DFT results

## CdZn2In2O6 (R3m, rhombohedral)
r2SCAN+D3(BJ)-ATM results
unit cell volume (hexagonal axes): 440.8 Å³
number of atoms in the cell: 33

## Ca2PSb2 (Immm, orthorhombic)
HSE results
unit cell volume (10 atoms): 261.0 Å³